DFT results

[the study of doping limits (r²SCAN+rVV10, against HSE06's band edges)] ScInTe3 (space group #160): p-type doping limit relative to the valence band maximum = -0.25 eV